formula; symmetry; functional; E − E(F-43m ordering) [meV/atom]
PbCuDy; P42/mmc, no. 131; PET-OMat-S (machine-learned potential); 311.8